Computed values

Y3ScAl4 (Im-3m, #229) by TPSS -> N(E) within ~0.2 eV of EF 0.389 states/eV per atom
LaIrPtSi2 (P4/nmm) by r2SCAN+rVV10 -> N(E) within ~0.2 eV of EF 0.307 states/eV per atom
NaZr2PTe2 (R-3m, #166), in the unit cell of NaZr2AsTe2 by PBEsol -> N(E) within ~0.2 eV of EF 0.299 states/eV per atom
MoVN (P3m1) by HSE06 -> N(E) within ~0.2 eV of EF 0.511 states/eV per atom, average Fermi velocity 6.093 10⁵ m/s
PtInSi (P4/nmm, #129) by HSE06 -> N(E) within ~0.2 eV of EF 0.258 states/eV per atom
MgScAu2 (P63/mmc), (11-20) surface, 11.3 Å film by vdW-DF2 -> N(E) within ~0.2 eV of EF 0.807 states/eV per atom
WZnAl2 (I-4m2) by r²SCAN -> N(E) within ~0.2 eV of EF 0.125 states/eV per atom
YCuPb (10-10) (P63mc, #186), slab thickness = 7.9 Å by r²SCAN -> N(E) within ~0.2 eV of EF 0.522 states/eV per atom
Nb2TiMo (Fm-3m, #225) by LDA -> N(E) within ~0.2 eV of EF 1.512 states/eV per atom, average Fermi velocity 4.352 10⁵ m/s
AgCuO2 (Pmmm, #47) by PBEsol -> N(E) within ~0.2 eV of EF 0.496 states/eV per atom, average Fermi velocity 3.323 10⁵ m/s, direction-averaged ωp 3.592 eV, direction-averaged ρλ 13.88 10⁻¹⁶ Ω m²
Sc3S2 (R-3m, #166) by HSE12 -> N(E) within ~0.2 eV of EF 0.472 states/eV per atom, G_VRH 59.47 GPa, Young's modulus (Voigt–Reuss–Hill average) 147.0 GPa, elastic constant C11 176.2 GPa, elastic constant C12 35.10 GPa, elastic constant C13 63.10 GPa
cubic V3Si, -0.8% uniaxial strain parallel to [111] by r²SCAN -> N(E) within ~0.2 eV of EF 1.438 states/eV per atom, strain-induced change in total energy 0.278 meV/atom, uniaxial normal stress (compression negative) -1.197 GPa